DFT results

| Formula | Symmetry | Functional | Remark | B/G ratio | Longitudinal speed of sound [km/s] | Sound velocity v_T (shear mode) [km/s] | Debye velocity [km/s] | Debye temperature T_D [K] | Minimum phonon thermal conductivity [W/(m·K)] |
|---|---|---|---|---|---|---|---|---|---|
| Zr2VFe3 | R-3m | r²SCAN | metallic, and in good metals electrons carry most of the heat | 1.69 | 5.48 | 3.15 | 3.50 | 419 | 1.1 |